First-principles data

| Formula | Space group | Method | Resistivity times mean free path along worst axis [×10⁻¹⁶ Ω m²] |
|---|---|---|---|
| Ca4PtAg3 | P4/mmm | r2SCAN meta-GGA | 12.4 |
| NiCuAu6 | I4/mmm | r2SCAN meta-GGA | 10.0 |
| Ba2InGa3Sn4 | P-4m2 | r2SCAN meta-GGA | 117 |
| La3PdCu2In3 | P-62m | r2SCAN meta-GGA | 37.7 |